Computed values

r2SCAN meta-GGA run on K3CaY3Te7 [P3m1] (remark: the crystal is unstable) finished: energy required to release Te as the elemental solid = 3.12 eV per Te atom